Computed values

Q: What does SG4 give for Pb substituting for Ga in tetragonal MgLaPd2Ga [I-4m2, No. 119] (1/5 substitution)?
A: The mean density of states in a window of roughly ±0.4 eV centred on EF is 0.596 states/eV per atom.

Q: What does TPSS give for Mo3GaC2 [P63/mmc]?
A: The mean density of states in a window of roughly ±0.4 eV centred on EF is 0.678 states/eV per atom.

Q: What does r²SCAN+SOC give for Zr substituting for Hf (site 2 of 4) in Hf4S3Se4Te [P3m1] (1 in 12)?
A: The mean density of states in a window of roughly ±0.4 eV centred on EF is 0.191 states/eV per atom.

Task: estimate the MS1 result for hexagonal CaZnSn [P63mc, No. 186].
Answer: mean density of states in a window of roughly ±0.4 eV centred on EF 0.120 states/eV per atom

Task: estimate the MS-B86bl result for a neutral missing Hf atom (site 1 of 3) in trigonal Hf3Zr3CN5 [P3m1, No. 156] (36-atom host supercell).
Answer: mean density of states in a window of roughly ±0.4 eV centred on EF 0.241 states/eV per atom

Task: estimate the rev-vdW-DF2 result for Mg4Ta4FeRu3Ni4 [P-43m].
Answer: mean density of states in a window of roughly ±0.4 eV centred on EF 0.679 states/eV per atom

Task: estimate the LDA result for tetragonal CuAuMnGeSe4 [I-4, No. 82].
Answer: mean density of states in a window of roughly ±0.4 eV centred on EF 0.236 states/eV per atom, electron spin polarization in an energy window around EF 11.11 % and largest single-site spin moment (m_max) 3.988 μB

Task: estimate the HSE06 result for a neutral Al vacancy (next to 8 Co) in Co2PtNi2Al5 [P4mm] (40-atom cell).
Answer: mean density of states in a window of roughly ±0.4 eV centred on EF 0.228 states/eV per atom

Task: estimate the SCAN result for monoclinic HfWMo2Te8 [C2, No. 5].
Answer: mean density of states in a window of roughly ±0.4 eV centred on EF 0.527 states/eV per atom

Task: estimate the PBEsol result for orthorhombic Ga2In2B2AsSb5 [Pmm2, No. 25] (under 4.5 GPa pressure).
Answer: mean density of states in a window of roughly ±0.4 eV centred on EF 0.073 states/eV per atom

Q: What does rev-vdW-DF2 give for orthorhombic TiNbAl6 [Cmme, No. 67]?
A: The mean density of states in a window of roughly ±0.4 eV centred on EF is 0.317 states/eV per atom.

Q: What does r²SCAN+D3(BJ) give for triclinic Nb4Se5STe2 [P1, No. 1]?
A: The mean density of states in a window of roughly ±0.4 eV centred on EF is 0.625 states/eV per atom.

Task: estimate the PBEsol result for neutral antisite Zr on the Mo sublattice in rhombohedral Ti2Zr2MoC5 [R3m, No. 160] (40-atom host supercell).
Answer: mean density of states in a window of roughly ±0.4 eV centred on EF 0.247 states/eV per atom

Q: What does r²SCAN-L give for S substituting for Se in In3Se [R-3m] (1 in 7)?
A: The mean density of states in a window of roughly ±0.4 eV centred on EF is 0.383 states/eV per atom.

Task: estimate the r²SCAN+SOC result for Ge substituting for Si in Pd5SnSi [P4/mmm] (1 in 4).
Answer: mean density of states in a window of roughly ±0.4 eV centred on EF 0.201 states/eV per atom

Task: estimate the PBEsol result for Sn substituting for Al in ZrNbAlC [P-3m1] (1 in 8).
Answer: mean density of states in a window of roughly ±0.4 eV centred on EF 0.373 states/eV per atom

Task: estimate the PBEsol result for tetragonal HfTa2Mn3 [I4/mmm, No. 139] (I4/mmm configuration, 67% heteroatomic pairs).
Answer: mean density of states in a window of roughly ±0.4 eV centred on EF 0.682 states/eV per atom, electron spin polarization in an energy window around EF -10.26 %, largest single-site spin moment (m_max) 0.176 μB and relative energy E_rel (reference: P4/mmm ordering) 5.133 meV atom⁻¹

Task: estimate the PBEsol result for MgCdScN [P2/m] (3 + 3 superlattice).
Answer: mean density of states in a window of roughly ±0.4 eV centred on EF 0.721 states/eV per atom

Task: estimate the SCAN result for orthorhombic LiCa2Mg3Au6 [Cmmm, No. 65].
Answer: mean density of states in a window of roughly ±0.4 eV centred on EF 0.326 states/eV per atom

Task: estimate the MS2 result for trigonal Ge3Sn8C [P3m1, No. 156] ((0001)-plane biaxial strain: -1.5%).
Answer: mean density of states in a window of roughly ±0.4 eV centred on EF 0.175 states/eV per atom

Task: estimate the PBEsol result for monoclinic Ti3S5 [C2/c, No. 15] (remark: doubtful: the average over energy may be far from the value at the Fermi level itself, and can even change the other way).
Answer: mean density of states in a window of roughly ±0.4 eV centred on EF 0.601 states/eV per atom

Q: What does r²SCAN+D3(BJ) give for monoclinic Zr2TiPtSe8 [P2/m, No. 10] (under 3 GPa pressure)?
A: The mean density of states in a window of roughly ±0.4 eV centred on EF is 0.183 states/eV per atom.

Task: estimate the PBEsol result for monoclinic Ti8C2N3 [C2/m, No. 12].
Answer: mean density of states in a window of roughly ±0.4 eV centred on EF 0.503 states/eV per atom

Task: estimate the PBEsol result for a neutral Mg-on-Ge antisite in Sr2Mg2SiGe [P4mm] (24-atom cell).
Answer: mean density of states in a window of roughly ±0.4 eV centred on EF 0.299 states/eV per atom